Simulation summary

formula, symmetry, system, theory, remark, result
Bi3In5S12, No. 12, "In-on-Bi antisite (In_{Bi}), Wyckoff position 4i (0.45, 0, 0.29)", r2SCAN with HSE06 band edges, further charges may be stable, zero-phonon energy for hole capture at a centre of charge -2 1.66 eV; Franck–Condon relaxation energy on hole trapping by the -2 charge state 0.44 eV; average phonon energy for hole capture in charge state -2 22 meV; lower bound on the Huang–Rhys factor S for hole capture in charge state -2 19.8; classical energy barrier for hole capture by multiphonon emission at charge -2 0.86 eV; photoluminescence peak energy for radiative recombination of a valence-band hole with the defect in charge state -2 1.23 eV
LiTlNpF6, No. 163, -, r2SCAN+U, -, closest Li–F contact distance 2.06 Å; closest Np–F contact distance 2.17 Å; closest Tl–F contact distance 2.80 Å
Ca2Zn2In, Cmmm, -, r2SCAN, -, hyperbolic bandwidth 0.00 eV; average interband ε₂ between 800 and 2500 nm 33
K3Fe5F15, Pbam, -, r2SCAN+U, -, net magnetic moment μ 0.01 μB per atom
HgCd2S3, No. 36, -, r2SCAN+rVV10, -, bulk modulus B_0 62 GPa
MgAg2SnSe4, No. 121, -, TPSS, doubtful: it includes the strain energy of another functional's geometry, formation enthalpy -0.48 eV atom⁻¹
TaCoNiAl, No. 156, superlattice period 3 + 3, PBEsol, -, formation enthalpy -0.47 eV atom⁻¹
Zn4Pd2GaAl, P-6m2, -, mBEEF, -, DOS within ~0.2 eV of E_F 0.218 states/eV per atom
W5Cr, No. 65, -, r2SCAN, -, elastic modulus c44 142 GPa; elastic modulus c55 144 GPa; elastic modulus c66 169 GPa
yavapaiite (KFe(SO4)2), -, -, r2SCAN+U, -, principal component of the electric field gradient at the potassium site -1.70 ×10²¹ V/m²; (V_xx − V_yy)/V_zz at the K site 0.14; K quadrupolar coupling constant C_Q (absolute value) 2.48 MHz; highest nuclear quadrupole resonance frequency of potassium 1.25 MHz; principal component of the electric field gradient at the iron site 1.70 ×10²¹ V/m²; (V_xx − V_yy)/V_zz at the Fe site 0.62
Ca2Au2Ga, No. 12, -, r2SCAN, -, T_vis of a 10 nm film 36 %; hyperbolic bandwidth 0.00 eV; average interband ε₂ between 800 and 2500 nm 40
FeCo2Pb, No. 225, -, r2SCAN, -, DOS within ~0.2 eV of E_F 0.168 states/eV per atom; mean Fermi velocity ⟨v_F⟩ 9.541 10⁵ m/s; spin polarization ratio near the Fermi energy 80.69 %; maximum local spin moment 3.201 Bohr magnetons
AgAl3As2Se2, No. 115, temperature: 600 K, r2SCAN, -, lattice contribution to the thermal conductivity along a within one grain of size 100 nm 1.5 W m⁻¹ K⁻¹; lattice thermal conductivity κ_L of an individual 100 nm crystallite along the b axis 1.5 W m⁻¹ K⁻¹; κ_L along c in a single 100 nm grain 0.39 W m⁻¹ K⁻¹
Pd(IO3)2, No. 61, -, PBE+D3, -, formation enthalpy -0.30 eV atom⁻¹
Mg6ZrO8, No. 225, "Li substitutional on Mg (Li_{Mg}), at the allowed chemical potentials that minimize its formation energy", r2SCAN with HSE06 band edges, "further charges may be stable; The perfect crystal gains by a distortion that a defect or a carrier set off in another calculation, so it is probably unstable at 0 K, and these numbers are for the undistorted form", formation energy in the +1 charge state with the Fermi level at the valence band maximum 1.86 eV; formation energy in the 0 charge state with the Fermi level at the valence band maximum 1.31 eV; formation energy in the -1 charge state with the Fermi level at the valence band maximum 2.44 eV
MgTi4S8, No. 12, -, r2SCAN, -, interband imaginary permittivity ε″ at 3 eV 3.5; interband imaginary permittivity ε″ at 5 eV 8.8
TiTaW14, No. 65, -, r2SCAN, -, principal component of the electric field gradient at the titanium site 0.78 ×10²¹ V/m²; (V_xx − V_yy)/V_zz at the Ti site 0.30; Ti quadrupolar coupling constant C_Q (absolute value) 4.66 MHz; highest nuclear quadrupole resonance frequency of titanium 0.989 MHz; principal component of the electric field gradient at the tantalum site -2.98 ×10²¹ V/m²; (V_xx − V_yy)/V_zz at the Ta site 0.85
RaTi(AsO4)2, C2/m, -, r2SCAN, -, density of states effective mass for electrons 2.7 m_0; effective density of states at the conduction band edge at 300 K 1.1e+20 per cm³; E_CB2 − E_CB1 0.40 eV; m_h 2.7 m_0; hole density-of-states effective mass 6.8 m_0; effective density of states in the valence band at 300 K 4.5e+20 per cm³
Ba2Sb2O7, Imma, -, r2SCAN, -, one-dimensional r.m.s. amplitude of vibration of barium atoms at 0 K 0.038 Å; one-dimensional r.m.s. amplitude of vibration of antimony atoms at 0 K 0.029 Å; one-dimensional r.m.s. amplitude of vibration of oxygen atoms at 0 K 0.057 Å
BaPb2P2, R-3m, -, r2SCAN+rVV10, -, closest Pb–P contact distance 2.81 Å; closest Ba–P contact distance 3.20 Å
"β-Al1.5In0.25Ga0.25O3–β-(AlxGa1−x)2O3 (x = 0.625) heterointerface, coherently strained to (001)-oriented β-Al1.25Ga0.75O3", -, -, a dielectric-dependent hybrid with spin–orbit coupling, this method failed a lab check: barrier for holes, VBM of β-Al1.5In0.25Ga0.25O3 relative to β-Al1.25Ga0.75O3 -0.018 eV
FeRh2S4, P-1, on the lattice of FeRh2Se4, r2SCAN, -, maximum local spin moment 3.484 Bohr magnetons
Ba2S3, No. 109, free holes, HSE06 with spin–orbit coupling, -, "Seebeck coefficient (1e+18 cm⁻³ doping, 600 K) 692 μV/K; Seebeck coefficient (1e+19 cm⁻³ doping, 600 K) 494 μV/K; Seebeck coefficient (1e+20 cm⁻³ doping, 600 K) 296 μV/K; Seebeck coefficient (1e+21 cm⁻³ doping, 600 K) 102 μV/K"
La3Ni4Ga4, I-43m, -, r2SCAN, -, Ni quadrupolar coupling constant C_Q (absolute value) 2.34 MHz; highest nuclear quadrupole resonance frequency of nickel 1.17 MHz; principal component of the electric field gradient at the gallium site -9.01 ×10²¹ V/m²; (V_xx − V_yy)/V_zz at the Ga site 0.00; Ga quadrupolar coupling constant C_Q (absolute value) 37.3 MHz; highest nuclear quadrupole resonance frequency of gallium 18.6 MHz